Calculated properties

We ran r2SCAN on Cu2TiO4 in P2/m and found that its ΔHf is -1.83 eV atom⁻¹. We ran r2SCAN on BaPdCuIn in R3m and found that its Drude plasma frequency is 5.01 eV, its root-mean-square Fermi velocity is 6.60 ×10⁵ m/s, its bulk resistivity × electron mean free path is 14.6 ×10⁻¹⁶ Ω m², its ħω_p,min is 2.40 eV, its maximum Drude plasma frequency is 5.90 eV and its ρλ product along the best axis is 11.1 ×10⁻¹⁶ Ω m². We ran r2SCAN+rVV10 on Pa2Se4I in Ima2 and found that its total spin magnetization with SOC is 0.85 μB per formula unit. When Ca2RhPd3Sb4 in P-4m2 is calculated with r2SCAN, the theoretical density is 7.34 g/cm^3. We ran PBEsol on Sc4In2BN7 in I4mm and found that its density of states within about 0.4 eV of the Fermi energy is 0.280 states/eV per atom. We ran PBEsol on Hf3B4 in Immm and found that its lowest Γ-point phonon frequency excluding acoustic modes (imaginary reported as negative) is 149.5 cm-1. When Sr2CaPd4Ga3 in P-4m2 is calculated with r2SCAN, the calculated bandgap energy is 0.00 eV. We ran r2SCAN on SrZnO2 in Pna21 and found that its ε∞ is 3.60, its ionic dielectric constant is 5.54, its refr. index is 1.90, its linear birefringence is 0.058, its below-gap reflectance is 0.096 and its electronic polarizability is 6.96 Å³ per formula unit. We ran r2SCAN on Zr5Ti in Amm2 and found that its N_4d(EF) of Zr in states/(eV·Zr atom) is 0.67 and its N_3d(EF) of Ti in states/(eV·Ti atom) is 0.92. We ran r2SCAN+U on K3Cu2NiF9 in P-3m1 and found that its electron spin polarisation at εF is -100 %. When ZrRuCoMg in F-43m is calculated with PBEsol, the lowest Γ-point phonon frequency excluding acoustic modes (imaginary reported as negative) is 163.9 cm-1. When TlAlSSe in Pm is calculated with r2SCAN+D3(BJ), the lowest Γ-point phonon frequency excluding acoustic modes (imaginary reported as negative) is 31.87 cm-1. When BaSr2Pd2 in Cmc21 is calculated with r2SCAN+rVV10 (remark: metallic, and in good metals electrons carry most of the heat), the K/μ is 2.55, the longitudinal wave velocity is 2.79 km s⁻¹, the transverse sound velocity is 1.42 km s⁻¹, the mean sound speed is 1.59 km s⁻¹, the Debye temperature is 146 K and the minimum lattice thermal conductivity κ_min is 0.30 W/mK. When Ni2ZrSb in P63/mmc is calculated with PBEsol with spin–orbit coupling, the superconducting gap Δ is 0.077 meV, the λL is 77 nm, the coherence length ξ is 520 nm, the phonon-enhanced Sommerfeld coefficient is 10 mJ/(K² mol of formula units), the electronic density of states N(EF) for both spin directions is 0.75 per eV per atom and the intraband plasma frequency Ωp is 3.1 eV. When NaLi2PuBi2 in P-3m1 is calculated with r2SCAN+rVV10, the N_6d(EF) of Pu in states/(eV·Pu atom) is 0.009, the N_5f(EF) of Pu in states/(eV·Pu atom) is 0.59, the N_6s(EF) of Bi in states/(eV·Bi atom) is 0.00 and the N_6p(EF) of Bi in states/(eV·Bi atom) is 0.012. We ran r2SCAN on Hf2ZrNi4Bi4 in I-42m and found that its electron effective mass is 0.80 mₑ.